Calculated properties

RbZnP in P63/mmc, (11-28) surface / r2SCAN / surface energy 0.5 J/m²
In₃Pt₂MgBa₂ in No. 8 / r2SCAN / field gradient Vzz (Mg) 2.40 ×10²¹ V/m² / field gradient's asymmetry (Mg) 0.10 / quadrupole coupling size (Mg) 11.5 MHz / highest NQR line (Mg) 3.45 MHz